DFT results

Within DFT-LDA, Sb6SeS5 (space group P1) is found to have a DOS within ~0.4 eV of EF of 0.134 states/eV per atom. Rh6AlHf2Sc3 (space group Immm) ((010)-plane biaxial strain: -2.4%) was studied in DFT-LDA, where its DOS within ~0.4 eV of EF equals 0.586 states/eV per atom. Within r2SCAN meta-GGA, In3Zn2MgBa6 (space group Immm) is found to have a DOS within ~0.4 eV of EF of 0.740 states/eV per atom. A neutral Ge vacancy defect (VGe) (next to 3 Mo, 5 Si and 2 W) in Mo2WGe3Si3 (space group Cm) (27 atoms/cell) was studied in r2SCAN+D3(BJ)-ATM, where its DOS within ~0.4 eV of EF equals 0.366 states/eV per atom. RhIrTi (space group P2/m) (m/n superlattice, m = 1, n = 1) was studied in MS1, where its DOS within ~0.4 eV of EF equals 0.623 states/eV per atom. Within TASK, Co2IrTi3 (space group P-3m1) is found to have a DOS within ~0.4 eV of EF of 0.532 states/eV per atom, a spin polarization near EF of 57.01 % and a maximum local spin moment of 1.610 μB. Within DFT (PBEsol), Al substituting for Ge in Ca3PdIn3Ge2 (space group P31m) (1 in 6) is found to have a DOS within ~0.4 eV of EF of 0.395 states/eV per atom. A Mg atom occupying a Rh lattice site (MgRh) in RhTi2 (space group I4/mmm) (1/9 substitution) was studied in r2SCAN meta-GGA, where its DOS within ~0.4 eV of EF equals 0.607 states/eV per atom. Within GAM, BaScP2O8 (space group P-3m1) is found to have a DOS within ~0.4 eV of EF of 0.719 states/eV per atom. Within HSE06 hybrid DFT, Hf substituting for Zr (13-fold site) in Zr4MoIn3 (space group P4/mmm) (1 in 16) is found to have a DOS within ~0.4 eV of EF of 0.496 states/eV per atom. Within DFT (PBEsol), Cu6YO8 (space group Fm-3m) is found to have a DOS within ~0.4 eV of EF of 0.458 states/eV per atom. Within HSE03, neutral Zn on the La site (ZnLa) in GaZn3La2Ge4 (space group P-4m2) (30 atoms/cell) is found to have a DOS within ~0.4 eV of EF of 0.247 states/eV per atom. Within r2SCAN+SOC, tetragonal W5Si3 ((110)-plane biaxial strain: +1.6%) is found to have a DOS within ~0.4 eV of EF of 0.563 states/eV per atom. MoW2NbS8 (space group P3m1) (uniaxial [1-100] strain of -2.4%) was studied in GFN1-xTB (tight binding) (remark: doubtful: it relaxed to a cell whose proportions differ from the given one's by over 8%), where its DOS within ~0.4 eV of EF equals 0.267 states/eV per atom, its strain energy equals 4.897 meV per atom and its axial stress under uniaxial loading (tensile positive) equals -4.017 GPa. A neutral Ir vacancy defect (VIr) in Ni3IrSi4 (space group R3) (32 atoms/cell) was studied in DFT (PBEsol), where its DOS within ~0.4 eV of EF equals 0.368 states/eV per atom. Within DFT-LDA, a Sb atom occupying a Si lattice site (SbSi) in CsCl-type RuSi (1/16 substitution) (remark: doubtful: the average over energy may be far from the value at the Fermi level itself, and can even change the other way) is found to have a DOS within ~0.4 eV of EF of 0.242 states/eV per atom.